Compound, Theory, Froehlich coupling parameter of the electron polaron, Polaron binding energy for electrons [meV], Polaronic electron mass [m₀], Hole polaron coupling constant (Froehlich alpha), Mean longitudinal optical phonon energy [meV]
ilmenite-type KSbO3, r²SCAN, 2.06, 121, 0.68, 8.42, 58